Computed values

1. Ga2AsSb in Pmn21: GGA-PBEsol lowest optical phonon at the zone centre (negative if imaginary) 50.04 cm⁻¹, mean lattice thermal conductivity at 300 K 16.92 W/(m K), mean lattice thermal conductivity at 300 K with a single isotope of each element 17.17 W/(m K)
2. monoclinic MgSiP2O8 in C2/m: r2SCAN meta-GGA density 3.364 g/cm³, mean distance to the nearest neighbour 1.581 Å, lattice constant a 7.547 Å, lattice constant b 5.045 Å, lattice constant c 6.284 Å, β of the conventional cell 91.13 °
3. orthorhombic yttrium indium sulfide YInS3 in Ama2: r2SCAN meta-GGA refractive indices for light polarised (along a) 2.334, refractive indices for light polarised (along b) 2.059, refractive indices for light polarised (along c) 2.351
4. tetragonal ordered AlP0.4As0.4Sb0.2 in I-4m2: GFN1-xTB (tight binding) (remark: without LO-TO splitting) top optical phonon 409 cm⁻¹